DFT results

Within DFT-r2SCAN, K3V(O2)4 (space group I-42m) is found to have a maximum effective transverse piezoelectric stress constant of a clamped thin film of 0.59 C m⁻².